DFT results

[DFT (r2SCAN)] Mg₄Ni₂PtO₈ (No. 139): total magnetic moment = 0.00 μB per formula unit
[hybrid DFT (HSE06)] Na₆Ni₃Si₄₆ (No. 200): total magnetic moment = 0.00 μB per formula unit
[DFT (r2SCAN)] LaLuCo₄B₄ (No. 123): total magnetic moment = 0.00 μB per formula unit
[DFT (r2SCAN)] Ba₃Yb₂O₅Te (No. 123): total magnetic moment = 0.00 μB per formula unit
[DFT (r2SCAN)] Cr₅C₂Se (No. 65) (remark: the magnetic order is undecided): total magnetic moment = 6.73 μB per formula unit
[DFT (r2SCAN)] Ba₃Cu₂O₅ (No. 59): total magnetic moment = 0.00 μB per formula unit
[r2SCAN+rVV10] Eu₂VO₄ (No. 139): total magnetic moment = 15.00 μB per formula unit
[r2SCAN+U+rVV10] KFe₂F₆ (No. 163): total magnetic moment = 0.00 μB per formula unit
[DFT (r2SCAN)] Ti₄MoC₅ (No. 12): total magnetic moment = 0.00 μB per formula unit
[r2SCAN+rVV10] NbSeS₂ (No. 11): total magnetic moment = 0.00 μB per formula unit
[DFT (PBEsol)] rhombohedral NiLa₂MnO₆ (No. 148): total magnetic moment = 5.0 μB per formula unit
[DFT (r2SCAN)] Cu₂V₂O₇ (No. 43): total magnetic moment = 0.00 μB per formula unit
[DFT (r2SCAN)] Nb₃V₂Mn₇ (No. 123): total magnetic moment = 0.00 μB per formula unit
[DFT (r2SCAN)] BaZn₄Sc₂O₈ (No. 10): total magnetic moment = 0.00 μB per formula unit
[DFT (r2SCAN)] ZnMnSnN₃ (No. 21): total magnetic moment = 0.00 μB per formula unit
[r2SCAN+rVV10] Bi2ReO6Cl (P-3m1): total magnetic moment = 0.00 μB per formula unit
[vdW-DF-cx] Ta₂CrMn₂Fe (No. 12) (remark: another spin order may be lower): total magnetic moment = 2.94 μB per formula unit
[DFT (r2SCAN)] Mn₃NiZnGa (No. 156): total magnetic moment = 12.16 μB per formula unit
[DFT (r2SCAN)] NaScMnCl₆ (No. 149) (remark: another spin order may be lower): total magnetic moment = 5.00 μB per formula unit
[DFT (r2SCAN)] NaRuO₃ (No. 74): total magnetic moment = 0.00 μB per formula unit
[DFT (r2SCAN)] Na₂TaN₂ (No. 164): total magnetic moment = 0.00 μB per formula unit
[r2SCAN+rVV10] Li₂PbMnCl₆ (No. 148) (remark: another spin order may be lower): total magnetic moment = 5.0 μB per formula unit
[r2SCAN+rVV10] KCeHg₂Br₈ (No. 2): total magnetic moment = 1.00 μB per formula unit
[DFT (r2SCAN)] Sc2RuAlO6 (R-3) (remark: another spin order may be lower): total magnetic moment = 1.0 μB per formula unit